Computed values

Within r²SCAN, LaNiAuAl₂ (space group P4/nmm) is found to have a plasma frequency of 4.14 eV, a r.m.s. Fermi speed of 4.28 ×10⁵ m/s, a figure of merit ρ_0λ of 13.3 ×10⁻¹⁶ Ω m², a minimum unscreened plasma frequency of 3.09 eV, a maximum plasma frequency of 4.58 eV and a resistivity–mean free path product along the best axis of 10.5 ×10⁻¹⁶ Ω m².
CaSc₂Ni₃ (space group P4/mmm) was studied in r²SCAN, where its plasma frequency equals 5.47 eV, its r.m.s. Fermi speed equals 5.58 ×10⁵ m/s, its figure of merit ρ_0λ equals 9.68 ×10⁻¹⁶ Ω m², its minimum unscreened plasma frequency equals 5.03 eV, its maximum plasma frequency equals 5.68 eV and its resistivity–mean free path product along the best axis equals 9.17 ×10⁻¹⁶ Ω m².
Within r²SCAN, Y₃RhPt₂In₃ (space group P6̄2m) is found to have a plasma frequency of 3.90 eV, a r.m.s. Fermi speed of 3.83 ×10⁵ m/s, a figure of merit ρ_0λ of 14.9 ×10⁻¹⁶ Ω m², a minimum unscreened plasma frequency of 3.68 eV, a maximum plasma frequency of 4.31 eV and a resistivity–mean free path product along the best axis of 10.7 ×10⁻¹⁶ Ω m².
Within r²SCAN, La3Y2In3 (space group Immm) is found to have a plasma frequency of 2.55 eV, a r.m.s. Fermi speed of 2.54 ×10⁵ m/s, a figure of merit ρ_0λ of 21.6 ×10⁻¹⁶ Ω m², a minimum unscreened plasma frequency of 1.58 eV, a maximum plasma frequency of 2.98 eV and a resistivity–mean free path product along the best axis of 16.6 ×10⁻¹⁶ Ω m².
Within r²SCAN, TaB2 (space group I41/amd) is found to have a plasma frequency of 8.67 eV, a r.m.s. Fermi speed of 9.35 ×10⁵ m/s, a figure of merit ρ_0λ of 6.32 ×10⁻¹⁶ Ω m², a minimum unscreened plasma frequency of 8.28 eV, a maximum plasma frequency of 8.86 eV and a resistivity–mean free path product along the best axis of 6.07 ×10⁻¹⁶ Ω m².
Zr2Fe3Al (space group R-3m) was studied in r²SCAN, where its plasma frequency equals 2.70 eV, its r.m.s. Fermi speed equals 2.32 ×10⁵ m/s, its figure of merit ρ_0λ equals 17.0 ×10⁻¹⁶ Ω m², its minimum unscreened plasma frequency equals 2.64 eV, its maximum plasma frequency equals 2.73 eV and its resistivity–mean free path product along the best axis equals 16.2 ×10⁻¹⁶ Ω m².
LuRu₂Si₂ (space group I4/mmm) was studied in r²SCAN, where its plasma frequency equals 4.72 eV, its r.m.s. Fermi speed equals 5.74 ×10⁵ m/s, its figure of merit ρ_0λ equals 13.1 ×10⁻¹⁶ Ω m², its minimum unscreened plasma frequency equals 4.35 eV, its maximum plasma frequency equals 5.40 eV and its resistivity–mean free path product along the best axis equals 10.0 ×10⁻¹⁶ Ω m².
Hf₃Zr₂Sn (space group Cmmm) was studied in r²SCAN, where its plasma frequency equals 2.84 eV, its r.m.s. Fermi speed equals 3.31 ×10⁵ m/s, its figure of merit ρ_0λ equals 21.0 ×10⁻¹⁶ Ω m², its minimum unscreened plasma frequency equals 2.30 eV, its maximum plasma frequency equals 3.27 eV and its resistivity–mean free path product along the best axis equals 16.4 ×10⁻¹⁶ Ω m².
Within r²SCAN, TaNb₄Ni₄P₄ (space group I4/m) is found to have a plasma frequency of 2.38 eV, a r.m.s. Fermi speed of 2.70 ×10⁵ m/s, a figure of merit ρ_0λ of 24.5 ×10⁻¹⁶ Ω m², a minimum unscreened plasma frequency of 2.30 eV, a maximum plasma frequency of 2.54 eV and a resistivity–mean free path product along the best axis of 22.5 ×10⁻¹⁶ Ω m².
Pt₂AsTe (space group R3m) was studied in r²SCAN+rVV10, where its plasma frequency equals 5.97 eV, its r.m.s. Fermi speed equals 8.69 ×10⁵ m/s, its figure of merit ρ_0λ equals 12.6 ×10⁻¹⁶ Ω m², its minimum unscreened plasma frequency equals 4.33 eV, its maximum plasma frequency equals 6.64 eV and its resistivity–mean free path product along the best axis equals 10.4 ×10⁻¹⁶ Ω m².
L12 ScPd₃ was studied in r²SCAN, where its plasma frequency equals 4.72 eV, its r.m.s. Fermi speed equals 4.69 ×10⁵ m/s and its figure of merit ρ_0λ equals 12.0 ×10⁻¹⁶ Ω m².
Within r²SCAN, Mg₄NiRh₅ (space group P4/mmm) is found to have a plasma frequency of 5.64 eV, a r.m.s. Fermi speed of 5.74 ×10⁵ m/s, a figure of merit ρ_0λ of 9.73 ×10⁻¹⁶ Ω m², a minimum unscreened plasma frequency of 4.26 eV, a maximum plasma frequency of 6.22 eV and a resistivity–mean free path product along the best axis of 8.00 ×10⁻¹⁶ Ω m².
Within r²SCAN, NiRu₃Al₄ (space group Pmmm) is found to have a plasma frequency of 5.28 eV, a r.m.s. Fermi speed of 5.26 ×10⁵ m/s, a figure of merit ρ_0λ of 11.3 ×10⁻¹⁶ Ω m², a minimum unscreened plasma frequency of 4.78 eV, a maximum plasma frequency of 5.75 eV and a resistivity–mean free path product along the best axis of 10.1 ×10⁻¹⁶ Ω m².
Within r²SCAN, SrPt4Si4 (space group I4/m) is found to have a plasma frequency of 2.78 eV, a r.m.s. Fermi speed of 5.24 ×10⁵ m/s, a figure of merit ρ_0λ of 37.0 ×10⁻¹⁶ Ω m², a minimum unscreened plasma frequency of 2.78 eV, a maximum plasma frequency of 2.79 eV and a resistivity–mean free path product along the best axis of 36.3 ×10⁻¹⁶ Ω m².
Within r²SCAN, Co2NiPt (space group I-4m2) is found to have a plasma frequency of 6.37 eV, a r.m.s. Fermi speed of 5.26 ×10⁵ m/s, a figure of merit ρ_0λ of 7.67 ×10⁻¹⁶ Ω m², a minimum unscreened plasma frequency of 6.19 eV, a maximum plasma frequency of 6.71 eV and a resistivity–mean free path product along the best axis of 6.86 ×10⁻¹⁶ Ω m².
Ba₃Pd₄Zn₂ (space group C2/m) was studied in r²SCAN, where its plasma frequency equals 3.08 eV, its r.m.s. Fermi speed equals 4.60 ×10⁵ m/s, its figure of merit ρ_0λ equals 25.2 ×10⁻¹⁶ Ω m², its minimum unscreened plasma frequency equals 1.96 eV, its maximum plasma frequency equals 3.79 eV and its resistivity–mean free path product along the best axis equals 17.6 ×10⁻¹⁶ Ω m².
Within r²SCAN+rVV10, AgInAlSe4 (space group I-4) is found to have a plasma frequency of 1.91 eV, a r.m.s. Fermi speed of 1.98 ×10⁵ m/s, a figure of merit ρ_0λ of 29.1 ×10⁻¹⁶ Ω m², a minimum unscreened plasma frequency of 1.88 eV, a maximum plasma frequency of 1.98 eV and a resistivity–mean free path product along the best axis of 27.0 ×10⁻¹⁶ Ω m².
Within r²SCAN, La₆Ag₃Au (space group P2₁/m) is found to have a plasma frequency of 1.81 eV, a r.m.s. Fermi speed of 2.11 ×10⁵ m/s, a figure of merit ρ_0λ of 34.3 ×10⁻¹⁶ Ω m², a minimum unscreened plasma frequency of 1.59 eV, a maximum plasma frequency of 2.01 eV and a resistivity–mean free path product along the best axis of 27.4 ×10⁻¹⁶ Ω m².
Li₆Ce₂UN₆ (space group P3̄1m) was studied in r²SCAN, where its plasma frequency equals 0.37 eV, its r.m.s. Fermi speed equals 0.36 ×10⁵ m/s, its figure of merit ρ_0λ equals 132 ×10⁻¹⁶ Ω m², its minimum unscreened plasma frequency equals 0.05 eV, its maximum plasma frequency equals 0.46 eV and its resistivity–mean free path product along the best axis equals 89.0 ×10⁻¹⁶ Ω m².
Ti3Nb3B4 (space group Amm2) was studied in r²SCAN, where its plasma frequency equals 3.69 eV, its r.m.s. Fermi speed equals 2.88 ×10⁵ m/s, its figure of merit ρ_0λ equals 11.4 ×10⁻¹⁶ Ω m², its minimum unscreened plasma frequency equals 3.41 eV, its maximum plasma frequency equals 4.06 eV and its resistivity–mean free path product along the best axis equals 9.38 ×10⁻¹⁶ Ω m².
Ti₃BBi (space group P6₃/mmc) was studied in r²SCAN, where its plasma frequency equals 2.00 eV, its r.m.s. Fermi speed equals 2.57 ×10⁵ m/s, its figure of merit ρ_0λ equals 33.6 ×10⁻¹⁶ Ω m², its minimum unscreened plasma frequency equals 1.95 eV, its maximum plasma frequency equals 2.02 eV and its resistivity–mean free path product along the best axis equals 33.4 ×10⁻¹⁶ Ω m².
Within r²SCAN, Mg₉InAl₂ (space group P4/mmm) is found to have a plasma frequency of 7.37 eV, a r.m.s. Fermi speed of 10.8 ×10⁵ m/s, a figure of merit ρ_0λ of 10.1 ×10⁻¹⁶ Ω m², a minimum unscreened plasma frequency of 6.96 eV, a maximum plasma frequency of 7.56 eV and a resistivity–mean free path product along the best axis of 9.69 ×10⁻¹⁶ Ω m².
LaPt₂Si₃ (space group I4/mmm) was studied in r²SCAN, where its plasma frequency equals 3.85 eV, its r.m.s. Fermi speed equals 4.27 ×10⁵ m/s, its figure of merit ρ_0λ equals 15.3 ×10⁻¹⁶ Ω m², its minimum unscreened plasma frequency equals 2.82 eV, its maximum plasma frequency equals 4.27 eV and its resistivity–mean free path product along the best axis equals 12.8 ×10⁻¹⁶ Ω m².
Within r²SCAN, Cu₅Al₂ (space group Cccm) is found to have a plasma frequency of 7.69 eV, a r.m.s. Fermi speed of 9.80 ×10⁵ m/s, a figure of merit ρ_0λ of 8.48 ×10⁻¹⁶ Ω m², a minimum unscreened plasma frequency of 7.13 eV, a maximum plasma frequency of 8.37 eV and a resistivity–mean free path product along the best axis of 7.25 ×10⁻¹⁶ Ω m².
Sc₂Pt₂Ga₃Al (space group Cm) was studied in r²SCAN, where its plasma frequency equals 4.10 eV, its r.m.s. Fermi speed equals 5.51 ×10⁵ m/s, its figure of merit ρ_0λ equals 17.2 ×10⁻¹⁶ Ω m², its minimum unscreened plasma frequency equals 3.30 eV, its maximum plasma frequency equals 4.94 eV and its resistivity–mean free path product along the best axis equals 12.0 ×10⁻¹⁶ Ω m².
Within r²SCAN, WCoRu₂ (space group P4/mmm) is found to have a plasma frequency of 5.04 eV, a r.m.s. Fermi speed of 4.10 ×10⁵ m/s, a figure of merit ρ_0λ of 8.66 ×10⁻¹⁶ Ω m², a minimum unscreened plasma frequency of 4.80 eV, a maximum plasma frequency of 5.48 eV and a resistivity–mean free path product along the best axis of 7.52 ×10⁻¹⁶ Ω m².
BaSr₂Ag₂ (space group P4/mbm) was studied in r²SCAN, where its plasma frequency equals 2.07 eV, its r.m.s. Fermi speed equals 3.38 ×10⁵ m/s, its figure of merit ρ_0λ equals 43.5 ×10⁻¹⁶ Ω m², its minimum unscreened plasma frequency equals 2.01 eV, its maximum plasma frequency equals 2.18 eV and its resistivity–mean free path product along the best axis equals 38.9 ×10⁻¹⁶ Ω m².
Ti₂Ni₃Si₄ (space group Cmce) was studied in r²SCAN, where its plasma frequency equals 2.81 eV, its r.m.s. Fermi speed equals 3.04 ×10⁵ m/s, its figure of merit ρ_0λ equals 20.3 ×10⁻¹⁶ Ω m², its minimum unscreened plasma frequency equals 2.15 eV, its maximum plasma frequency equals 3.22 eV and its resistivity–mean free path product along the best axis equals 14.5 ×10⁻¹⁶ Ω m².
Within r²SCAN, Ba₂LaPdO₆ (space group Fm3̄m) is found to have a plasma frequency of 1.35 eV, a r.m.s. Fermi speed of 1.42 ×10⁵ m/s, a figure of merit ρ_0λ of 40.0 ×10⁻¹⁶ Ω m² and a spin polarization P of the electric current of -100 %.
BaAg₂VSe₃S (space group P1) was studied in r²SCAN+rVV10, where its plasma frequency equals 0.79 eV, its r.m.s. Fermi speed equals 2.55 ×10⁵ m/s, its figure of merit ρ_0λ equals 225 ×10⁻¹⁶ Ω m², its minimum unscreened plasma frequency equals 0.67 eV, its maximum plasma frequency equals 0.88 eV and its resistivity–mean free path product along the best axis equals 188 ×10⁻¹⁶ Ω m².
Within r²SCAN, TaVRh2 (space group P4/mmm) is found to have a plasma frequency of 4.72 eV, a r.m.s. Fermi speed of 4.31 ×10⁵ m/s, a figure of merit ρ_0λ of 10.3 ×10⁻¹⁶ Ω m², a minimum unscreened plasma frequency of 4.09 eV, a maximum plasma frequency of 5.00 eV and a resistivity–mean free path product along the best axis of 9.32 ×10⁻¹⁶ Ω m².
Within r²SCAN, Y₆Ga₂Al (space group Immm) is found to have a plasma frequency of 1.21 eV, a r.m.s. Fermi speed of 2.00 ×10⁵ m/s, a figure of merit ρ_0λ of 73.0 ×10⁻¹⁶ Ω m², a minimum unscreened plasma frequency of 0.94 eV, a maximum plasma frequency of 1.53 eV and a resistivity–mean free path product along the best axis of 47.5 ×10⁻¹⁶ Ω m².